crystal & symmetry & system & functional & remark & result \\
\hline
MoNbS4 & Cm, no. 8 & S-site Te (TeS) (site 3 of 4), 1 out of 24 & optB88-vdW & - & density of states within about 0.4 eV of the Fermi level 0.530 states/eV per atom \\
Ru4YLaSi4 & Cmmm, no. 65 & - & PBEsol & - & density of states within about 0.4 eV of the Fermi level 0.506 states/eV per atom; shear modulus (Hill average) 80.65 GPa; Young's modulus (Hill average) 205.5 GPa; highest zone-centre vibration of the computed cell 401.5 cm⁻¹; energy of mixing from LaRu2Si2 and YRu2Si2 in the I4/mmm structure 8.021 meV/atom; Poisson's ratio (Hill average) 0.274 \\
Au2PtSc3 & P-3m1, no. 164 & - & LDA & - & density of states within about 0.4 eV of the Fermi level 0.742 states/eV per atom; shear modulus (Hill average) 41.14 GPa; Young's modulus (Hill average) 112.4 GPa; highest zone-centre vibration of the computed cell 227.7 cm⁻¹; energy of mixing from ScAu and ScPt in the Pm-3m structure 2.991 meV/atom; Poisson's ratio (Hill average) 0.366 \\
InSbTe3 & R3m, no. 160 & - & LDA & - & density of states within about 0.4 eV of the Fermi level 0.274 states/eV per atom \\
Ni4Co4Si3Ge & Pm, no. 6 & - & PBE & - & density of states within about 0.4 eV of the Fermi level 0.768 states/eV per atom \\
β-AuSe & - & Au-site Hg (HgAu) (4-fold site), 1 out of 16 & r2SCAN+D3(BJ)-ATM & doubtful: it relaxed to a cell whose proportions differ from the given one's by over 8% & density of states within about 0.4 eV of the Fermi level 0.127 states/eV per atom \\
MoW3 & Fm-3m & - & LAK & - & density of states within about 0.4 eV of the Fermi level 0.415 states/eV per atom; energy of mixing from Mo and W in the Im-3m structure -3.070 meV/atom \\
Ba3Sr & Fm-3m & - & PBE+D3 & - & density of states within about 0.4 eV of the Fermi level 1.427 states/eV per atom \\